Simulation summary

When B2 WMo is calculated with LDA, the conventional cell volume is 30.61 Å³, the number of formula units Z is 1 and the volume per atom is 15.31 Å³.